Computed values

tetragonal YRu2GeP in I4mm, No. 107 | MACE-MPA-0 (machine-learned potential) | formation energy -0.89 eV/atom
monoclinic Zr3TiNi4In2Sb2 in C2, No. 5 | r2SCAN+rVV10 (remark: doubtful: it includes the strain energy of another functional's geometry) | formation energy -0.67 eV/atom